compound  symmetry  method  formation enthalpy [eV/atom]
IPtSr2  P2_1/m, monoclinic  r2SCAN+rVV10  -1.22